| Compound | Space group | System | Theory | Remark | Result |
|---|---|---|---|---|---|
| YAlO3 | Pnma | Al on Y's site, in the growth that favours it most | r2SCAN with HSE06 band edges | - | defect formation enthalpy with the Fermi energy at midgap 2.46 eV |
| Cu3SiS4 | I-42m | - | r2SCAN meta-GGA | - | crystal density 4.13 g cm⁻³; energy above the lowest-energy combination of other phases -18 meV/atom; electronic density of states at the Fermi level N(EF) 0.83 per eV per atom |
| LiCuV4O12 | C2 | - | r2SCAN meta-GGA | - | mean Bader charge on lithium atoms 0.92 e; mean Bader charge on copper atoms 1.58 e; mean Bader charge on vanadium atoms 2.29 e; mean Bader charge on oxygen atoms -0.97 e |
| CaSnS2F | P4/nmm | evaluated at temperature T = 300 K | r2SCAN+rVV10 | - | frequency at which the normalised accumulated lattice thermal conductivity reaches 50% 91 cm-1; frequency at which the normalised accumulated lattice thermal conductivity reaches 90% 213 cm-1 |
| C14H28Cu2O20 | P-1 | (010) face, outermost layer H (out of HO), subsurface H, H (out of H2O), HO (out of H2O), O (out of HO) and H | r2SCAN+rVV10 | - | surface energy σ 0.28 J m-2 |
| Cu4CrSe4 | I-42m | - | r2SCAN meta-GGA | - | relative change in magnetic moment per unit volumetric strain, (dM/M)/(dV/V) 0.35; bulk modulus B 66.9 GPa |
| Sc3Se2S2 | C2/m | - | r2SCAN meta-GGA | - | elastic stiffness C46 -2.9 GPa |
| Ga40O60 glass | - | Si replacing Ga (Si(Ga)) | HSE06 hybrid DFT | this method missed its lab check; a learned potential made the glass; only 2 of 6 sites gave a value | standard deviation over sites of the vertical charge transition level above the VBM, charge -1 to 0 0.87 eV |
| MoP(10-10)/body-centered cubic W(100) | - | - | r2SCAN+rVV10 | - | interface separation energy 6.02 J m-2; shortest nearest-neighbor distance across the interface 2.42 angstrom; ΔΦ (MoP relative to W) 1.18 eV |
| TaFe2As3 | Amm2 | - | r2SCAN+rVV10 | - | V/N 15.7 Å3/atom |
| AlB2-type U2Ti | - | - | HSE06 hybrid DFT | - | enthalpy of formation -0.12 eV per atom |
| Zn2ZrGe2 | Cmcm | (001) face, d_slab = 7.6 Å | r2SCAN meta-GGA | - | density of states within about 0.2 eV of the Fermi energy 0.406 states/eV per atom |
| Na2CaNpCl8 | P2/m | - | r2SCAN+rVV10 | - | electron DOS effective mass 11 m_0; CB effective density of states at 300 K 8.7e+20 cm⁻³; CB1–CB2 separation within the CBM spin channel 0.00 eV; spin splitting between the conduction band edges 0.55 eV; effective mass of holes 16 m_0; hole density-of-states effective mass 7.7 m_0 |
| Sr4P2Te | Fd-3m | - | r2SCAN+rVV10 | - | avg. on-site spring constant k of Sr 74 N/m; avg. on-site spring constant k of P 87 N/m; avg. on-site spring constant k of Te 59 N/m |
| BaLaMnTe4 | P21/m | - | r2SCAN meta-GGA | With all its spins parallel, the crystal lies 84 meV per spin above this order in r2SCAN+rVV10, which is far more than in the model. So its spins don't follow the model, and none of these values can be relied on | average spin moment per Mn atom including induced moments 4.85 μB |
| Sc3NbN4 | P63/mmc | - | r2SCAN meta-GGA | - | V/N 11.2 Å3/atom |